Calculated properties

orthorhombic Ba3Au2Al2 (Immm) by r2SCAN → volume per atom 32 Å^3/atom
monoclinic K2CdPH (P21/m) by r2SCAN → ΔE_hull 2 meV/atom, atomisation energy per atom 2.10 eV atom⁻¹, crystal density 3.05 g/cm³
orthorhombic In2GaN3 (Imm2) by r2SCAN → crystal density 6.714 g/cm³, mean nearest-neighbour distance 2.021 Å, cell parameter a 3.399 Å, b-axis lattice constant 10.25 Å, c-axis lattice parameter 4.846 Å, mean distance between the nitrogen site and the 4 closest atoms 2.094 Å
orthorhombic Ba(O2)3 (Pbca) by r2SCAN → ΔEf -0.8 eV atom⁻¹
triclinic MoO(SO4) (P-1) by r²SCAN+U → ΔE_hull 0.0 meV/atom, crystal density 3.93 g/cm³
α-Ge3N4, N-on-Ge antisite defect (N_Ge), 6c (0.08, 0.51, 0) by r²SCAN with HSE06 band edges (remark: further charges may be stable) → number of unpaired electrons (q = +1) 0.00, number of unpaired electrons (q = 0) 1, number of unpaired electrons (q = -1) 0.00
tetragonal CaMgSi2N4 (I-4) by B3PW91 → theoretical minimum direct band gap 5.695 eV
(010)-oriented triclinic C14H13AgBF4N5 surface (P-1), terminated by H (out of HF), with F, F (out of HF) and H beneath, from the bulk band edges by HSE06 → surface ionization potential (IP) 6.4 eV